Calculated properties

| Crystal | Symmetry | Theory | mh* along the heaviest direction [m0] | DOS effective mass md* for holes [m0] | Vertical energy spacing from the valence band edge to the next band below [eV] | Smallest energy separation to the next band among states near the valence band maximum [eV] | abs(Ev↑ − Ev↓) [eV] |
|---|---|---|---|---|---|---|---|
| rhombohedral ScGeSe3 | #148 | r²SCAN | 3.01 | 7.40 | 0.74 | 0.00 | 0.00 |